amorphous Si$_{29.3}$Ba$_{13.2}$O$_{28.7}$N$_{28.7}$ was studied in r²SCAN+rVV10 (remark: a learned potential made the glass), where its Cahill-Pohl lower limit to the thermal conductivity at 300 K equals 0.93 W/mK, its Cahill–Pohl κ$_{min}$ in the high-temperature limit equals 1.1 W/mK, its v$_L$ equals 5.46 km/s and its S-wave velocity equals 3.04 km/s.
Within r²SCAN+rVV10, amorphous tin zinc hafnium oxide (Sn$_{0.66}$Zn$_{0.27}$Hf$_{0.07}$O$_{1.73}$) (remark: a learned potential made the glass) is found to have a Cahill-Pohl lower limit to the thermal conductivity at 300 K of 0.97 W/mK, a Cahill–Pohl κ$_{min}$ in the high-temperature limit of 1.1 W/mK, a v$_L$ of 5.20 km/s and a S-wave velocity of 2.70 km/s.
Within r²SCAN+rVV10, amorphous indium germanium hafnium oxide (In$_{0.65}$Ge$_{0.22}$Hf$_{0.13}$O$_{1.675}$) (remark: a learned potential made the glass) is found to have a Cahill-Pohl lower limit to the thermal conductivity at 300 K of 0.87 W/mK, a Cahill–Pohl κ$_{min}$ in the high-temperature limit of 0.97 W/mK, a v$_L$ of 4.83 km/s and a S-wave velocity of 2.40 km/s.
Within r²SCAN+rVV10, amorphous Te-Si-In (29 at.% Si and 20 at.% In, balance Te) (remark: a learned potential made the glass; its conductivities tend to be high) is found to have a Cahill-Pohl lower limit to the thermal conductivity at 300 K of 0.29 W/mK, a Cahill–Pohl κ$_{min}$ in the high-temperature limit of 0.30 W/mK, a v$_L$ of 2.62 km/s and a S-wave velocity of 1.45 km/s.
Within r²SCAN+rVV10, amorphous Zn64Sn36 oxide (remark: a learned potential made the glass) is found to have a Cahill-Pohl lower limit to the thermal conductivity at 300 K of 0.95 W/mK, a Cahill–Pohl κ$_{min}$ in the high-temperature limit of 1.1 W/mK, a v$_L$ of 5.05 km/s and a S-wave velocity of 2.56 km/s.
amorphous (Hf$_{0.59}$Si$_{0.3}$Zr$_{0.11}$)O$_2$ was studied in r²SCAN+rVV10 (remark: a learned potential made the glass), where its Cahill-Pohl lower limit to the thermal conductivity at 300 K equals 0.92 W/mK, its Cahill–Pohl κ$_{min}$ in the high-temperature limit equals 1.0 W/mK, its v$_L$ equals 4.76 km/s and its S-wave velocity equals 2.60 km/s.
Within r²SCAN+rVV10, a-Si0.66La0.34O1.45N0.26 (remark: a learned potential made the glass) is found to have a Cahill-Pohl lower limit to the thermal conductivity at 300 K of 0.95 W/mK, a Cahill–Pohl κ$_{min}$ in the high-temperature limit of 1.1 W/mK, a v$_L$ of 5.26 km/s and a S-wave velocity of 2.91 km/s.